formula & symmetry & method & remark & total-energy difference E − E(ordered I$\bar{4}$2d) [meV per atom] \\
\hline
ordered Mg$_{0.5}$Zn$_{0.5}$Se & Pmm2 & PET-MAD-S 1.6 (machine-learned potential) & - & 4.017 \\
ordered GaAs$_{0.5}$Sb$_{0.5}$ & Aem2 & TM & doubtful: it includes the strain energy of another functional's geometry & 1.098 \\